Computed values

HSE06 with spin–orbit coupling predicts that p-type carriers in rhombohedral CaSnF6 [R-3] (remark: The holes are so heavy that they may hop rather than move in bands, which the calculation assumes) has a Seebeck coefficient S at T = 300 K and doping concentration 1e+18 cm⁻³ of 873 μV K⁻¹, a Seebeck coefficient S at T = 300 K and doping concentration 1e+19 cm⁻³ of 675 μV K⁻¹, a Seebeck coefficient S at T = 300 K and doping concentration 1e+20 cm⁻³ of 477 μV K⁻¹ and a Seebeck coefficient S at T = 300 K and doping concentration 1e+21 cm⁻³ of 280 μV K⁻¹.
r²SCAN with spin–orbit coupling predicts that conduction-band electrons in rhombohedral Cs2LiAl3F12 [R-3m] has a Seebeck coefficient S at T = 300 K and doping concentration 1e+18 cm⁻³ of -405 μV K⁻¹, a Seebeck coefficient S at T = 300 K and doping concentration 1e+19 cm⁻³ of -214 μV K⁻¹ and a Seebeck coefficient S at T = 300 K and doping concentration 1e+20 cm⁻³ of -69 μV K⁻¹.
DFT-HSE06 predicts that holes in Ba3Tb2O5Cl2 [I4/mmm] has a Seebeck coefficient S at T = 300 K and doping concentration 1e+18 cm⁻³ of 651 μV K⁻¹, a Seebeck coefficient S at T = 300 K and doping concentration 1e+19 cm⁻³ of 453 μV K⁻¹, a Seebeck coefficient S at T = 300 K and doping concentration 1e+20 cm⁻³ of 260 μV K⁻¹ and a Seebeck coefficient S at T = 300 K and doping concentration 1e+21 cm⁻³ of 101 μV K⁻¹.
HSE06 with spin–orbit coupling gives conduction-band electrons in monoclinic RbH2PO4 [P21/m] a Seebeck coefficient S at T = 300 K and doping concentration 1e+18 cm⁻³ of -402 μV K⁻¹, a Seebeck coefficient S at T = 300 K and doping concentration 1e+19 cm⁻³ of -212 μV K⁻¹ and a Seebeck coefficient S at T = 300 K and doping concentration 1e+20 cm⁻³ of -67 μV K⁻¹.
r²SCAN with spin–orbit coupling gives holes in Nb2Ru3Sn2 [R3m] (remark: The undoped crystal's own electrons and holes change the coefficient by 10 μV/K or more up to 10¹⁸ per cm³ at 300 K, up to 10¹⁹ at 600 K and up to 10²⁰ at 900 K, and the second set's often at heavier doping and lower temperature too. Those values, of which some even have their sign reversed, hang on the gap, and on giving electrons and holes the same relaxation time. HSE06 gives these bands a gap of 0.69 eV) a Seebeck coefficient S at T = 300 K and doping concentration 1e+18 cm⁻³ of 487 μV K⁻¹, a Seebeck coefficient S at T = 300 K and doping concentration 1e+19 cm⁻³ of 353 μV K⁻¹, a Seebeck coefficient S at T = 300 K and doping concentration 1e+20 cm⁻³ of 185 μV K⁻¹ and a Seebeck coefficient S at T = 300 K and doping concentration 1e+21 cm⁻³ of 55 μV K⁻¹.
HSE06 with spin–orbit coupling gives holes in Ag2In2TeSe3 [C2] a Seebeck coefficient S at T = 300 K and doping concentration 1e+18 cm⁻³ of 420 μV K⁻¹, a Seebeck coefficient S at T = 300 K and doping concentration 1e+19 cm⁻³ of 240 μV K⁻¹, a Seebeck coefficient S at T = 300 K and doping concentration 1e+20 cm⁻³ of 118 μV K⁻¹ and a Seebeck coefficient S at T = 300 K and doping concentration 1e+21 cm⁻³ of 43 μV K⁻¹.
r²SCAN with spin–orbit coupling predicts that p-type carriers in orthorhombic BaBi2Se4 [Cmcm] (remark: The undoped crystal's own electrons and holes change the coefficient by 10 μV/K or more up to 10¹⁹ per cm³ at 600 K and up to 10²⁰ at 900 K, and the second set's often at heavier doping and lower temperature too. Those values, of which some even have their sign reversed, hang on the gap, and on giving electrons and holes the same relaxation time. r2SCAN usually makes a gap too narrow. HSE06 gives these bands a gap of 0.38 eV) has a Seebeck coefficient S at T = 300 K and doping concentration 1e+18 cm⁻³ of 550 μV K⁻¹, a Seebeck coefficient S at T = 300 K and doping concentration 1e+19 cm⁻³ of 372 μV K⁻¹, a Seebeck coefficient S at T = 300 K and doping concentration 1e+20 cm⁻³ of 212 μV K⁻¹ and a Seebeck coefficient S at T = 300 K and doping concentration 1e+21 cm⁻³ of 66 μV K⁻¹.
r²SCAN with spin–orbit coupling predicts that p-type carriers in monoclinic Sn2Te5 [C2/m] (remark: The undoped crystal's own electrons and holes change the coefficient by 10 μV/K or more up to 10¹⁸ per cm³ at 300 K, up to 10¹⁹ at 600 K and up to 10¹⁹ at 900 K, and the second set's often at heavier doping and lower temperature too. Those values hang on the gap, and on giving electrons and holes the same relaxation time. r2SCAN usually makes a gap too narrow. HSE06 gives these bands a gap of 0.32 eV) has a Seebeck coefficient S at T = 300 K and doping concentration 1e+18 cm⁻³ of 272 μV K⁻¹, a Seebeck coefficient S at T = 300 K and doping concentration 1e+19 cm⁻³ of 122 μV K⁻¹ and a Seebeck coefficient S at T = 300 K and doping concentration 1e+20 cm⁻³ of 33 μV K⁻¹.
HSE06 with spin–orbit coupling predicts that p-type carriers in orthorhombic AgBiSCl2 [Cmcm] has a Seebeck coefficient S at T = 300 K and doping concentration 1e+18 cm⁻³ of 535 μV K⁻¹, a Seebeck coefficient S at T = 300 K and doping concentration 1e+19 cm⁻³ of 340 μV K⁻¹, a Seebeck coefficient S at T = 300 K and doping concentration 1e+20 cm⁻³ of 176 μV K⁻¹ and a Seebeck coefficient S at T = 300 K and doping concentration 1e+21 cm⁻³ of 87 μV K⁻¹.
DFT-HSE06 gives p-type carriers in rhombohedral RbSmS2 [R-3m] a Seebeck coefficient S at T = 300 K and doping concentration 1e+18 cm⁻³ of 564 μV K⁻¹, a Seebeck coefficient S at T = 300 K and doping concentration 1e+19 cm⁻³ of 368 μV K⁻¹, a Seebeck coefficient S at T = 300 K and doping concentration 1e+20 cm⁻³ of 182 μV K⁻¹ and a Seebeck coefficient S at T = 300 K and doping concentration 1e+21 cm⁻³ of 46 μV K⁻¹.
HSE06 with spin–orbit coupling gives p-type carriers in β-Pt2Si a Seebeck coefficient S at T = 300 K and doping concentration 1e+18 cm⁻³ of 8 μV K⁻¹, a Seebeck coefficient S at T = 300 K and doping concentration 1e+19 cm⁻³ of 8 μV K⁻¹, a Seebeck coefficient S at T = 300 K and doping concentration 1e+20 cm⁻³ of 8 μV K⁻¹ and a Seebeck coefficient S at T = 300 K and doping concentration 1e+21 cm⁻³ of 7 μV K⁻¹.
r²SCAN with spin–orbit coupling gives holes in K2MgB4N4H20 [I41/a] (remark: The holes are so heavy that they may hop rather than move in bands, which the calculation assumes) a Seebeck coefficient S at T = 300 K and doping concentration 1e+18 cm⁻³ of 750 μV K⁻¹, a Seebeck coefficient S at T = 300 K and doping concentration 1e+19 cm⁻³ of 552 μV K⁻¹, a Seebeck coefficient S at T = 300 K and doping concentration 1e+20 cm⁻³ of 353 μV K⁻¹ and a Seebeck coefficient S at T = 300 K and doping concentration 1e+21 cm⁻³ of 151 μV K⁻¹.
HSE06 with spin–orbit coupling gives conduction-band electrons in triclinic RbY(SeO3)Cl2 [P-1] (remark: The electrons are so heavy that they may hop rather than move in bands, which the calculation assumes) a Seebeck coefficient S at T = 300 K and doping concentration 1e+18 cm⁻³ of -759 μV K⁻¹, a Seebeck coefficient S at T = 300 K and doping concentration 1e+19 cm⁻³ of -561 μV K⁻¹, a Seebeck coefficient S at T = 300 K and doping concentration 1e+20 cm⁻³ of -363 μV K⁻¹ and a Seebeck coefficient S at T = 300 K and doping concentration 1e+21 cm⁻³ of -166 μV K⁻¹.
r²SCAN with spin–orbit coupling gives p-type carriers in orthorhombic Ag2Si2O5 [Pbcn] a Seebeck coefficient S at T = 300 K and doping concentration 1e+18 cm⁻³ of 708 μV K⁻¹, a Seebeck coefficient S at T = 300 K and doping concentration 1e+19 cm⁻³ of 510 μV K⁻¹, a Seebeck coefficient S at T = 300 K and doping concentration 1e+20 cm⁻³ of 315 μV K⁻¹ and a Seebeck coefficient S at T = 300 K and doping concentration 1e+21 cm⁻³ of 139 μV K⁻¹.
HSE06 with spin–orbit coupling predicts that electrons in Sr2AuN [Cmcm] has a Seebeck coefficient S at T = 300 K and doping concentration 1e+18 cm⁻³ of -20 μV K⁻¹, a Seebeck coefficient S at T = 300 K and doping concentration 1e+19 cm⁻³ of -100 μV K⁻¹, a Seebeck coefficient S at T = 300 K and doping concentration 1e+20 cm⁻³ of -132 μV K⁻¹ and a Seebeck coefficient S at T = 300 K and doping concentration 1e+21 cm⁻³ of -8 μV K⁻¹.
HSE06 with spin–orbit coupling gives p-type carriers in orthorhombic LaTa3O9 [Pnma] a Seebeck coefficient S at T = 300 K and doping concentration 1e+18 cm⁻³ of 594 μV K⁻¹, a Seebeck coefficient S at T = 300 K and doping concentration 1e+19 cm⁻³ of 397 μV K⁻¹, a Seebeck coefficient S at T = 300 K and doping concentration 1e+20 cm⁻³ of 214 μV K⁻¹ and a Seebeck coefficient S at T = 300 K and doping concentration 1e+21 cm⁻³ of 88 μV K⁻¹.
r²SCAN with spin–orbit coupling gives conduction-band electrons in tetragonal Mg2Cd3TeS4 [I-4m2] a Seebeck coefficient S at T = 300 K and doping concentration 1e+18 cm⁻³ of -285 μV K⁻¹, a Seebeck coefficient S at T = 300 K and doping concentration 1e+19 cm⁻³ of -115 μV K⁻¹ and a Seebeck coefficient S at T = 300 K and doping concentration 1e+20 cm⁻³ of -32 μV K⁻¹.
r²SCAN with spin–orbit coupling predicts that p-type carriers in monoclinic YAl3N4 [Cm] has a Seebeck coefficient S at T = 300 K and doping concentration 1e+18 cm⁻³ of 690 μV K⁻¹, a Seebeck coefficient S at T = 300 K and doping concentration 1e+19 cm⁻³ of 492 μV K⁻¹, a Seebeck coefficient S at T = 300 K and doping concentration 1e+20 cm⁻³ of 294 μV K⁻¹ and a Seebeck coefficient S at T = 300 K and doping concentration 1e+21 cm⁻³ of 102 μV K⁻¹.
r²SCAN with spin–orbit coupling gives conduction-band electrons in orthorhombic LaBiF6 [Amm2] a Seebeck coefficient S at T = 300 K and doping concentration 1e+18 cm⁻³ of -596 μV K⁻¹, a Seebeck coefficient S at T = 300 K and doping concentration 1e+19 cm⁻³ of -399 μV K⁻¹, a Seebeck coefficient S at T = 300 K and doping concentration 1e+20 cm⁻³ of -208 μV K⁻¹ and a Seebeck coefficient S at T = 300 K and doping concentration 1e+21 cm⁻³ of -57 μV K⁻¹.
r²SCAN with spin–orbit coupling predicts that p-type carriers in zircon-type DyVO4 has a Seebeck coefficient S at T = 300 K and doping concentration 1e+18 cm⁻³ of 725 μV K⁻¹, a Seebeck coefficient S at T = 300 K and doping concentration 1e+19 cm⁻³ of 527 μV K⁻¹, a Seebeck coefficient S at T = 300 K and doping concentration 1e+20 cm⁻³ of 330 μV K⁻¹ and a Seebeck coefficient S at T = 300 K and doping concentration 1e+21 cm⁻³ of 152 μV K⁻¹.
HSE06 with spin–orbit coupling gives conduction-band electrons in orthorhombic K2ZnTe2 [Ibam] a Seebeck coefficient S at T = 300 K and doping concentration 1e+18 cm⁻³ of -507 μV K⁻¹, a Seebeck coefficient S at T = 300 K and doping concentration 1e+19 cm⁻³ of -310 μV K⁻¹, a Seebeck coefficient S at T = 300 K and doping concentration 1e+20 cm⁻³ of -127 μV K⁻¹ and a Seebeck coefficient S at T = 300 K and doping concentration 1e+21 cm⁻³ of -51 μV K⁻¹.
r²SCAN with spin–orbit coupling gives holes in Ba2DyBiO6 [Fm-3m] a Seebeck coefficient S at T = 300 K and doping concentration 1e+18 cm⁻³ of 748 μV K⁻¹, a Seebeck coefficient S at T = 300 K and doping concentration 1e+19 cm⁻³ of 550 μV K⁻¹, a Seebeck coefficient S at T = 300 K and doping concentration 1e+20 cm⁻³ of 353 μV K⁻¹ and a Seebeck coefficient S at T = 300 K and doping concentration 1e+21 cm⁻³ of 164 μV K⁻¹.
HSE06 with spin–orbit coupling predicts that p-type carriers in hexagonal Y3Rh9Sn3Si2 [P-62m] has a Seebeck coefficient S at T = 300 K and doping concentration 1e+18 cm⁻³ of -5 μV K⁻¹, a Seebeck coefficient S at T = 300 K and doping concentration 1e+19 cm⁻³ of -5 μV K⁻¹, a Seebeck coefficient S at T = 300 K and doping concentration 1e+20 cm⁻³ of -4 μV K⁻¹ and a Seebeck coefficient S at T = 300 K and doping concentration 1e+21 cm⁻³ of 2 μV K⁻¹.
r²SCAN with spin–orbit coupling gives p-type carriers in cubic Ba6ZrS8 [Fm-3m] a Seebeck coefficient S at T = 300 K and doping concentration 1e+18 cm⁻³ of 694 μV K⁻¹, a Seebeck coefficient S at T = 300 K and doping concentration 1e+19 cm⁻³ of 497 μV K⁻¹, a Seebeck coefficient S at T = 300 K and doping concentration 1e+20 cm⁻³ of 304 μV K⁻¹ and a Seebeck coefficient S at T = 300 K and doping concentration 1e+21 cm⁻³ of 124 μV K⁻¹.